PBEsol run on BaAl₂B₂O₇ (R32, rhombohedral) finished: low-frequency dielectric constant = 6
LDA run on wurtzite zinc telluride finished: low-frequency dielectric constant = 11; vs experiment: ZnTe (zincblende, F-43m): static permittivity = 10.4
r2SCAN run on LiZnI₇ (P1, triclinic) finished: low-frequency dielectric constant = 10
r2SCAN+rVV10 run on NaAuBr₄ (I4/mcm, tetragonal) finished: low-frequency dielectric constant = 8
PBE run on CdZnTe₂ (P4̄m2, tetragonal) (remark: doubtful) finished: low-frequency dielectric constant = 13
PBEsol run on ScAlIn2O6 (R3) finished: low-frequency dielectric constant = 14
r2SCAN run on Li8GeO6 (P63cm) finished: low-frequency dielectric constant = 7
PBEsol run on GaAlP₂ (Pmn2₁, orthorhombic), (001) plane strained biaxially by +3%, remaining dimensions unchanged finished: low-frequency dielectric constant = 12
PBEsol run on CdZnSe2 (P-4m2) (remark: doubtful) finished: low-frequency dielectric constant = 11
r2SCAN run on perovskite YGaO3 (Pnma) finished: low-frequency dielectric constant = 19
r2SCAN+rVV10 run on RbSc₅Te₈ (C2/m, monoclinic) finished: low-frequency dielectric constant = 19
PBE run on GaAlN₂ (P3m1, trigonal), (0001) biaxial strain, ε = +0.75% finished: low-frequency dielectric constant = 10